lanthanum dialuminide (LaAl2) (space group P6/mmm) was studied in r²SCAN, where its absorptive part of the interband relative permittivity at 0.5 eV equals 14, its absorptive part of the interband relative permittivity at 0.75 eV equals 13, its absorptive part of the interband relative permittivity at 1 eV equals 17, its absorptive part of the interband relative permittivity at 1.25 eV equals 22, its absorptive part of the interband relative permittivity at 1.5 eV equals 18 and its absorptive part of the interband relative permittivity at 2 eV equals 16.
Within r²SCAN, beta1-Mg3In is found to have an absorptive part of the interband relative permittivity at 0.5 eV of 128, an absorptive part of the interband relative permittivity at 0.75 eV of 89, an absorptive part of the interband relative permittivity at 1 eV of 63, an absorptive part of the interband relative permittivity at 1.25 eV of 49, an absorptive part of the interband relative permittivity at 1.5 eV of 34 and an absorptive part of the interband relative permittivity at 2 eV of 21.
Within r²SCAN, Au1 Ba1 (space group Pm-3m) is found to have an absorptive part of the interband relative permittivity at 0.5 eV of 1.7, an absorptive part of the interband relative permittivity at 0.75 eV of 1.1, an absorptive part of the interband relative permittivity at 1 eV of 3.8, an absorptive part of the interband relative permittivity at 1.25 eV of 5.3, an absorptive part of the interband relative permittivity at 1.5 eV of 6.7 and an absorptive part of the interband relative permittivity at 2 eV of 5.9.
Au4 In1 (space group P21/c) was studied in r²SCAN, where its absorptive part of the interband relative permittivity at 3 eV equals 8.0 and its absorptive part of the interband relative permittivity at 5 eV equals 4.6.
Ca3Co4Si4 (space group I-43m) was studied in r²SCAN, where its absorptive part of the interband relative permittivity at 0.5 eV equals 51, its absorptive part of the interband relative permittivity at 0.75 eV equals 15, its absorptive part of the interband relative permittivity at 1 eV equals 36, its absorptive part of the interband relative permittivity at 1.25 eV equals 19, its absorptive part of the interband relative permittivity at 1.5 eV equals 12 and its absorptive part of the interband relative permittivity at 2 eV equals 15.
Within r2SCAN+rVV10, La4PSeS2 (space group P2/m) is found to have an absorptive part of the interband relative permittivity at 0.5 eV of 34, an absorptive part of the interband relative permittivity at 0.75 eV of 7.8, an absorptive part of the interband relative permittivity at 1 eV of 3.0, an absorptive part of the interband relative permittivity at 1.25 eV of 1.8, an absorptive part of the interband relative permittivity at 1.5 eV of 1.2 and an absorptive part of the interband relative permittivity at 2 eV of 1.3.
Au1 Ge1 Mg2 Sr1 (space group I4mm) was studied in r²SCAN, where its absorptive part of the interband relative permittivity at 3 eV equals 11 and its absorptive part of the interband relative permittivity at 5 eV equals 4.9.
Co1 Cu2 Ni1 (space group R3m) was studied in r²SCAN, where its absorptive part of the interband relative permittivity at 3 eV equals 11 and its absorptive part of the interband relative permittivity at 5 eV equals 4.6.
Ag1 Ba1 Cu1 Sb2 (space group I-4m2) was studied in r2SCAN+rVV10, where its absorptive part of the interband relative permittivity at 0.5 eV equals 12, its absorptive part of the interband relative permittivity at 0.75 eV equals 14, its absorptive part of the interband relative permittivity at 1 eV equals 14, its absorptive part of the interband relative permittivity at 1.25 eV equals 23, its absorptive part of the interband relative permittivity at 1.5 eV equals 19 and its absorptive part of the interband relative permittivity at 2 eV equals 16.
Cu3 Mg1 Sr3 (space group Cmcm) was studied in r²SCAN, where its absorptive part of the interband relative permittivity at 3 eV equals 4.2 and its absorptive part of the interband relative permittivity at 5 eV equals 2.0.
Ag1 S4 Sb1 Sc1 (space group Imma) was studied in r²SCAN, where its absorptive part of the interband relative permittivity at 0.5 eV equals 1.5, its absorptive part of the interband relative permittivity at 0.75 eV equals 1.1, its absorptive part of the interband relative permittivity at 1 eV equals 1.8, its absorptive part of the interband relative permittivity at 1.25 eV equals 1.9, its absorptive part of the interband relative permittivity at 1.5 eV equals 1.7 and its absorptive part of the interband relative permittivity at 2 eV equals 1.6.
Within r²SCAN, Zr4Ni2N (space group Fd-3m) is found to have an absorptive part of the interband relative permittivity at 0.5 eV of 62, an absorptive part of the interband relative permittivity at 0.75 eV of 47, an absorptive part of the interband relative permittivity at 1 eV of 34, an absorptive part of the interband relative permittivity at 1.25 eV of 27, an absorptive part of the interband relative permittivity at 1.5 eV of 22 and an absorptive part of the interband relative permittivity at 2 eV of 17.
Ca9 H1 In4 (space group I4/m) was studied in r²SCAN, where its absorptive part of the interband relative permittivity at 3 eV equals 5.9 and its absorptive part of the interband relative permittivity at 5 eV equals 4.1.
Within r²SCAN, filled skutterudite YFe4P12 is found to have an absorptive part of the interband relative permittivity at 3 eV of 17 and an absorptive part of the interband relative permittivity at 5 eV of 19.
Co1 Ni1 Zr6 (space group I4/mmm) was studied in r²SCAN, where its absorptive part of the interband relative permittivity at 0.5 eV equals 105, its absorptive part of the interband relative permittivity at 0.75 eV equals 76, its absorptive part of the interband relative permittivity at 1 eV equals 51, its absorptive part of the interband relative permittivity at 1.25 eV equals 38, its absorptive part of the interband relative permittivity at 1.5 eV equals 32 and its absorptive part of the interband relative permittivity at 2 eV equals 22.
Mg2RhBi5 (space group Cmcm) was studied in r2SCAN+rVV10, where its absorptive part of the interband relative permittivity at 3 eV equals 15 and its absorptive part of the interband relative permittivity at 5 eV equals 6.0.
Au5 Sr3 (space group Cmcm) was studied in r²SCAN, where its absorptive part of the interband relative permittivity at 3 eV equals 7.1 and its absorptive part of the interband relative permittivity at 5 eV equals 4.7.
Ni4 Rh3 (space group I4/mmm) was studied in r²SCAN, where its absorptive part of the interband relative permittivity at 3 eV equals 13 and its absorptive part of the interband relative permittivity at 5 eV equals 5.0.
Ca3 Ru1 (space group Cmcm) was studied in r2SCAN+rVV10, where its absorptive part of the interband relative permittivity at 3 eV equals 6.8 and its absorptive part of the interband relative permittivity at 5 eV equals 2.6.
Within r²SCAN, Rh2 Si1 Y2 (space group C2/c) is found to have an absorptive part of the interband relative permittivity at 0.5 eV of 52, an absorptive part of the interband relative permittivity at 0.75 eV of 44, an absorptive part of the interband relative permittivity at 1 eV of 39, an absorptive part of the interband relative permittivity at 1.25 eV of 29, an absorptive part of the interband relative permittivity at 1.5 eV of 22 and an absorptive part of the interband relative permittivity at 2 eV of 15.
Ga2 La4 Zn1 (space group R-3m) was studied in r²SCAN, where its absorptive part of the interband relative permittivity at 0.5 eV equals 61, its absorptive part of the interband relative permittivity at 0.75 eV equals 37, its absorptive part of the interband relative permittivity at 1 eV equals 35, its absorptive part of the interband relative permittivity at 1.25 eV equals 41, its absorptive part of the interband relative permittivity at 1.5 eV equals 26 and its absorptive part of the interband relative permittivity at 2 eV equals 18.
Within r2SCAN+rVV10, Au1 Ba1 Pt1 Sb2 (space group P21/m) is found to have an absorptive part of the interband relative permittivity at 3 eV of 11 and an absorptive part of the interband relative permittivity at 5 eV of 7.9.
Ca3Ta3VN8 (space group R-3m) was studied in r²SCAN, where its absorptive part of the interband relative permittivity at 3 eV equals 7.2 and its absorptive part of the interband relative permittivity at 5 eV equals 4.9.
Al5 Rh1 (space group I4/mcm) was studied in r²SCAN, where its absorptive part of the interband relative permittivity at 3 eV equals 22 and its absorptive part of the interband relative permittivity at 5 eV equals 8.2.
Within r²SCAN, Ag2GaAl (space group R3m) is found to have an absorptive part of the interband relative permittivity at 3 eV of 9.1 and an absorptive part of the interband relative permittivity at 5 eV of 2.9.
Mg1 N1 Ni3 (space group Pm-3m) was studied in r²SCAN, where its absorptive part of the interband relative permittivity at 0.5 eV equals 50, its absorptive part of the interband relative permittivity at 0.75 eV equals 18, its absorptive part of the interband relative permittivity at 1 eV equals 14, its absorptive part of the interband relative permittivity at 1.25 eV equals 11, its absorptive part of the interband relative permittivity at 1.5 eV equals 11 and its absorptive part of the interband relative permittivity at 2 eV equals 11.
C3 Hf2 Ti1 (space group Pnma) was studied in r²SCAN, where its absorptive part of the interband relative permittivity at 3 eV equals 13 and its absorptive part of the interband relative permittivity at 5 eV equals 8.7.
Rh5 Sc4 Y1 (space group P4/mmm) was studied in r²SCAN, where its absorptive part of the interband relative permittivity at 0.5 eV equals 87, its absorptive part of the interband relative permittivity at 0.75 eV equals 51, its absorptive part of the interband relative permittivity at 1 eV equals 37, its absorptive part of the interband relative permittivity at 1.25 eV equals 23, its absorptive part of the interband relative permittivity at 1.5 eV equals 16 and its absorptive part of the interband relative permittivity at 2 eV equals 11.
Within r²SCAN, Ag1 Pd6 Sb1 (space group P4/mmm) is found to have an absorptive part of the interband relative permittivity at 0.5 eV of 75, an absorptive part of the interband relative permittivity at 0.75 eV of 65, an absorptive part of the interband relative permittivity at 1 eV of 48, an absorptive part of the interband relative permittivity at 1.25 eV of 35, an absorptive part of the interband relative permittivity at 1.5 eV of 27 and an absorptive part of the interband relative permittivity at 2 eV of 20.
Co2Ni4Cu (space group R-3m) was studied in r²SCAN, where its absorptive part of the interband relative permittivity at 0.5 eV equals 68, its absorptive part of the interband relative permittivity at 0.75 eV equals 44, its absorptive part of the interband relative permittivity at 1 eV equals 31, its absorptive part of the interband relative permittivity at 1.25 eV equals 30, its absorptive part of the interband relative permittivity at 1.5 eV equals 26 and its absorptive part of the interband relative permittivity at 2 eV equals 19.
V6RhGe (space group Pm-3) was studied in r²SCAN, where its absorptive part of the interband relative permittivity at 3 eV equals 18 and its absorptive part of the interband relative permittivity at 5 eV equals 9.8.
Within r²SCAN, Al1 Au2 Y1 (space group P63/mmc) is found to have an absorptive part of the interband relative permittivity at 3 eV of 10 and an absorptive part of the interband relative permittivity at 5 eV of 7.7.